DFT-HSE06 run on monoclinic Ca6Ge2Se3S5 [Pm] finished: formation energy per atom = -1.8 eV per atom
r2SCAN+rVV10 run on rhombohedral TlYSe2 [R3m] finished: formation energy per atom = -1.6 eV per atom